Simulation summary

| Compound | Symmetry | Case | Method | Remark | Result |
|---|---|---|---|---|---|
| R-3m TlBiTe2(01-12) on F-43m GaAs(110), fit 3 | - | - | r2SCAN+rVV10 | - | work of separation 0.502 J/m²; shortest distance across 2.68 Å; interface dipole -0.548 eV |
| C6Cl2Sb2S4 | P21/c | - | r2SCAN+D3(BJ) | - | density 2.708 g/cm³; mean distance to the nearest neighbour 1.693 Å; lattice constant a 3.565 Å; lattice constant b 11.06 Å; lattice constant c 16.28 Å; β of the conventional cell 100.5 ° |
| Ca4Y3ScTe8 | R-3m | - | r2SCAN+rVV10 | - | resistivity times mean free path along worst axis 35.1 ×10⁻¹⁶ Ω m²; spin polarisation of current -8 % |
| La2Mo3O12 (lanthanum(III) molybdate) | P-421m | (001) face, O termination above Mo, from the bulk band edges | DFT (r2SCAN) | - | surface electron affinity 4.81 eV |
| Sr4Sn2Bi5 | P2/m | - | r2SCAN+rVV10 | metallic, and in good metals electrons carry most of the heat | bulk over shear modulus 2.42; longitudinal sound speed 2.89 km/s; transverse sound speed 1.49 km/s; mean sound speed 1.67 km/s; Debye temperature 153 K; minimum lattice thermal conductivity 0.31 W/(m K) |
| YSiTe3 | P-31m | - | r2SCAN+rVV10 shifted to the HSE06 gap | - | refractive index at 589 nm (across c) 3.56; refractive index at 589 nm (along c) 3.06 |
| KHSeO3 (potassium hydrogen selenite) | P-1 | calculated at 300 K | DFT (r2SCAN) | - | lattice thermal conductivity within one 100 nm grain (a) 0.96 W/(m K); lattice thermal conductivity within one 100 nm grain (b) 1.0 W/(m K) |
| KLaGe2O6 | Imm2 | - | LC-ωPBE | doubtful | lowest optical phonon at the zone centre (negative if imaginary) 80.35 cm⁻¹ |